First-principles data

Q: What does r²SCAN give for Sc2GaGe (space group P21/m)?
A: The Sc 3d PDOS at EF (states/eV/Sc atom) is 0.95, the Ga 4s PDOS at EF (states/eV/Ga atom) is 0.009, the Ga 4p PDOS at EF (states/eV/Ga atom) is 0.27, the Ge 4s PDOS at EF (states/eV/Ge atom) is 0.009 and the Ge 4p PDOS at EF (states/eV/Ge atom) is 0.17.

Q: What does r²SCAN give for Y3MgAgAu2Cd2 (space group Amm2)?
A: The Y 4d PDOS at EF (states/eV/Y atom) is 1.23, the Ag 4d PDOS at EF (states/eV/Ag atom) is 0.036, the Au 5d PDOS at EF (states/eV/Au atom) is 0.063 and the Cd 4d PDOS at EF (states/eV/Cd atom) is 0.008.

Task: estimate the r²SCAN result for Sc6Hf3Zr (space group P21/m).
Answer: Sc 3d PDOS at EF (states/eV/Sc atom) 0.89, Hf 5d PDOS at EF (states/eV/Hf atom) 0.92 and Zr 4d PDOS at EF (states/eV/Zr atom) 1.23

Task: estimate the r²SCAN result for Zr3Al (space group Pm-3n).
Answer: Zr 4d PDOS at EF (states/eV/Zr atom) 1.01 and Al 3p PDOS at EF (states/eV/Al atom) 0.28